Computed values

Within PBEsol, harmonic, perovskite LaInO3 (element: O) is found to have a lowest Γ-point optical phonon frequency (PBEsol, negative if imaginary) of 67 cm⁻¹, a highest zone-centre vibrational frequency in PBEsol neglecting LO–TO splitting of 590 cm⁻¹, a lowest phonon frequency at cell-doubling q-points (PBEsol, negative if imaginary) of 53 cm⁻¹, a largest imaginary phonon frequency from PBEsol (shown as negative, 0 if none) of 0 cm⁻¹, a PBEsol highest phonon frequency ω_max of 595 cm⁻¹ and an average phonon frequency (PBEsol) of 277 cm⁻¹.